| Crystal | Symmetry | Functional | Remark | Highest-frequency Γ mode without LO–TO splitting [cm^-1] |
|---|---|---|---|---|
| Hf3Pb | Cmcm | r²SCAN | without LO-TO splitting | 148 |
| Au6Ag | P4/mmm | SevenNet-l3i5 (machine-learned potential) | without LO-TO splitting | 141 |